Computed values

According to LDA+SOC, monoclinic Ag2B2TeS2Se [C2] (remark: doubtful: it includes the strain energy of another functional's geometry) has an Ag2B2S3Se–Ag2B2Te3Se mixing energy (C2 endmembers as reference) of 0.393 meV/atom.